GaZr<sub>4</sub>N<sub>3</sub> (space group P6<sub>3</sub>/mmc), dilute La impurity; r²SCAN; solution energy of La: 0.38 eV; La dissolution enthalpy under solute-saturated conditions: 1.44 eV; ΔV<sub>rel</sub>(La): 9.4 Å^3